Computed values

| crystal | space group | method | C<sub>V</sub>,m at 50 K [J/(mol K)] | C<sub>V</sub>,m at 100 K [J/(mol K)] | C<sub>V</sub>,m at 200 K [J/(mol K)] | C<sub>V</sub>,m at 298 K [J/(mol K)] | C<sub>V</sub>,m at 600 K [J/(mol K)] | C<sub>V</sub>,m at 1000 K [J/(mol K)] | expt. |
|---|---|---|---|---|---|---|---|---|---|
| Cs<sub>3</sub>OCl | Pnma, orthorhombic | r2SCAN+rVV10 | 73.5 | 102.5 | 117.5 | 121.5 | 124.0 | 124.5 | - |
| cesium magnesium bromide (CsMgBr3) | P6<sub>3</sub>/mmc, hexagonal | r2SCAN+rVV10 | 66.0 | 97.5 | 116.0 | 120.5 | 123.5 | 124.5 | - |
| SnH<sub>5</sub>C<sub>2</sub>PO<sub>3</sub> | Cc, monoclinic | r2SCAN+rVV10 | 36 | 70 | 112 | 140 | 203 | 242 | - |
| K<sub>2</sub>PtH<sub>4</sub> | P4<sub>2</sub>/mnm, tetragonal | r²SCAN | 42.7 | 65.8 | 86.8 | 102.9 | 134.4 | 154.0 | - |
| Na<sub>2</sub>YbGeO<sub>4</sub> | I-42m, tetragonal | r²SCAN | 32.8 | 77.6 | 134.4 | 161.6 | 188.0 | 195.2 | - |
| olivine-type NaLuSiO<sub>4</sub> | - | r²SCAN | 18.2 | 53.2 | 100.1 | 125.3 | 157.5 | 168.0 | - |
| praseodymium copper silicide (PrCu₂Si₂) | I4/mmm | r²SCAN | 29.0 | 68.5 | 103.0 | 113.5 | 122.0 | 123.5 | - |
| BaSrAg<sub>2</sub>P<sub>2</sub> | P-3m1, trigonal | r2SCAN+rVV10 | 62.4 | 108.0 | 135.6 | 142.8 | 148.2 | 148.8 | - |
| CsMnCl<sub>3</sub>·2H<sub>2</sub>O | Pcca, orthorhombic | r2SCAN+U | 68 | 122 | 168 | 191 | 220 | 236 | - |
| Ag2MgCr2O8 | Amm2 | r²SCAN | 74 | 134 | 205 | 244 | 295 | 313 | - |
| BaRh(BO<sub>3</sub>)<sub>2</sub> | R-3, rhombohedral | r²SCAN | 31 | 71 | 126 | 162 | 214 | 234 | - |
| MnGe<sub>2</sub>Se<sub>4</sub> | R-3m, rhombohedral | r2SCAN+rVV10 | 63.7 | 124.6 | 158.9 | 167.3 | 172.9 | 173.6 | - |
| Sm<sub>3</sub>BeCrS<sub>7</sub> | P6<sub>3</sub>, hexagonal | r²SCAN | 62 | 148 | 235 | 266 | 290 | 296 | - |
| Lu2CCl2 | R-3m | r2SCAN+rVV10 | 28.5 | 67.0 | 99.0 | 111.0 | 121.0 | 123.5 | - |
| cubic sodium antimonide (Na3Sb) | - | r2SCAN+rVV10 | 44.0 | 76.0 | 92.4 | 96.4 | 98.8 | 99.6 | - |
| SmNiIn | P-62m | r²SCAN | 35.1 | 59.7 | 70.5 | 72.9 | 74.4 | 74.7 | - |
| TmH2 | Fm-3m | r²SCAN | 12.0 | 20.4 | 24.9 | 32.1 | 54.3 | 65.7 | - |
| sodium octafluorotantalate (Na3TaF8) | C2/c, monoclinic | r²SCAN | 52 | 121 | 212 | 252 | 286 | 294 | - |
| Ba2GaSbO6 | Fm-3m | r²SCAN | 33 | 95 | 171 | 205 | 236 | 244 | - |
| CaRuO<sub>4</sub> | P-1, triclinic | r²SCAN | 18.0 | 52.2 | 93.6 | 114.6 | 138.0 | 145.2 | - |
| Ga2S3 | Imm2 | r²SCAN | 28.0 | 60.5 | 97.0 | 110.5 | 121.0 | 123.5 | Ga2S3 (Cc): heat capacity 25 cal/(mol K) (298 K) |
| C6H10S | C2/c | r2SCAN+rVV10 | 46 | 76 | 116 | 151 | 248 | 316 | - |
| HfB<sub>2</sub>O<sub>5</sub> | P2<sub>1</sub>/c, monoclinic | r²SCAN | 8.8 | 30.4 | 73.6 | 108.8 | 164.0 | 184.8 | - |
| lanthanum diarsenide (LaAs2) | P2<sub>1</sub>/c, monoclinic | r2SCAN+rVV10 | 27.3 | 54.0 | 68.4 | 71.7 | 74.1 | 74.7 | - |
| ferroelectric LiNbO3 | R3c | r²SCAN | 8.0 | 33.0 | 73.5 | 94.0 | 115.0 | 121.0 | heat capacity 93 J/(mol K) (single crystal, congruent composition) |
| ordered Mg<sub>0.25</sub>Cd<sub>0.75</sub>Te | Amm2, orthorhombic | r2SCAN+rVV10 | 24.6 | 38.6 | 46.4 | 48.2 | 49.4 | 49.8 | - |
| hcp scandium (Sc) | - | r²SCAN | 5.7 | 15.7 | 22.0 | 23.6 | 24.6 | 24.8 | heat capacity 25.52 J/(mol K) (hexagonal) |
| MnP-type zirconium monotelluride (ZrTe) | - | r²SCAN | 17.2 | 35.6 | 45.6 | 47.8 | 49.4 | 49.8 | - |
| chromium vanadate-III (CrVO4) | - | r2SCAN+U | 8.4 | 34.2 | 79.8 | 105.0 | 134.4 | 143.4 | - |
| terbium nickel silicide (TbNi₄Si) | Cmmm | r²SCAN | 32.4 | 82.8 | 124.8 | 137.4 | 146.4 | 148.2 | - |
| BaNd2CoS5 | I4/mcm | r²SCAN | 71.1 | 142.2 | 193.5 | 208.8 | 220.5 | 223.2 | - |
| 6H-perovskite Ba<sub>3</sub>ZrIr<sub>2</sub>O<sub>9</sub> | - | r²SCAN | 66 | 150 | 252 | 303 | 352 | 366 | - |